DFT results

## ordered GaAs0.8Sb0.2 (Imm2, no. 44)
PBEsol results
unit cell volume: 475.1 Å³
number of atoms in the cell: 20
volume per atom: 23.75 Å³

## Os2N (P6_3/mmc, no. 194)
r2SCAN results
unit cell volume: 67.85 Å³
number of formula units Z: 2
volume per atom: 11.31 Å³